Crystal & Space group & Method & Result \\
\hline
La3Ru2Ga4 & C2/m, no. 12 & DFT-r2SCAN & unit-cell volume (18 atoms) 400.5 Å³ \\
β-tridymite silica & P63/mmc, no. 194 & PET-OMAD-S (machine-learned potential) & unit cell volume 205.6 Å³; number of formula units Z 4; volume per atom 17.13 Å³ \\
Ba2CaCu4O8 & Cmmm, no. 65 & DFT-r2SCAN & unit cell volume 401.7 Å³; number of formula units Z 2; volume per atom 13.39 Å³ \\
LaAu2Zn3 & P6/mmm & r²SCAN+SOC & volume of the conventional unit cell 114.5 Å³; number of formula units Z 1 \\
NiCu3Mg2 & P-3m1, no. 164 & PET-OMat-S (machine-learned potential) & cell volume 84.15 Å³; number of atoms in the cell 6 \\
SrTmMnO4 & Pbcn, no. 60 & PBE+U & unit cell volume (28 atoms) 363.2 Å³; volume per atom 12.97 Å³ \\
La2Pt3AuSn3Si & P1, no. 1 & DFT-PBEsol & conventional cell volume 217.8 Å³; number of atoms in the cell 10; volume per atom 21.78 Å³ \\
LuPt2Sn & P63/mmc, no. 194 & DFT-r2SCAN & cell volume 156.3 Å³; number of atoms in the cell 8 \\
PtAuAg2 & R-3m & PET-MAD-S 1.6 (machine-learned potential) & conventional cell volume (hexagonal axes, Z = 3) 201.7 Å³ \\
Sr4Hg3Ga & Pmm2, no. 25 & r²SCAN+SOC & unit cell volume (Z = 1) 257.8 Å³; volume per atom 32.22 Å³ \\
KRuF6 & R-3 & DFT-HSE06 & volume of the conventional unit cell (hexagonal axes) 540.6 Å³; number of atoms in the cell 24; volume per atom 22.52 Å³ \\
MnFe2Ni & Pmmm, no. 47 & SevenNet-0 (machine-learned potential) & cell volume 47.25 Å³; number of atoms in the cell 4 \\